Computed values

As1 F12 Na6 [P-1] by r2SCAN → formation energy per atom -2.6 eV atom⁻¹